Within r2SCAN with HSE06's shift, amorphous Si87N13 at 2.263 g/cm³ (remark: a learned potential made the glass; this method failed a lab check: refractive index) is found to have an index of refraction (n) for 633 nm light of 3.996.
Within r2SCAN with HSE06's shift, (SiO2)0.827(B2O3)0.117(ZrO2)0.056 glass (remark: a learned potential made the glass) is found to have an index of refraction (n) for 633 nm light of 1.495.
amorphous Zn53Ga47 oxide was studied in r2SCAN with HSE06's shift (remark: a learned potential made the glass), where its index of refraction (n) for 633 nm light equals 1.952.
(In2O3)0.302(Ga2O3)0.286(ZnO)0.413 glass was studied in r2SCAN with HSE06's shift (remark: a learned potential made the glass), where its index of refraction (n) for 633 nm light equals 2.053.